First-principles data

beta-lead dioxide; HSE06; theoretical bandgap energy 0.28 eV [measured: optical gap = 1.7 eV (β)]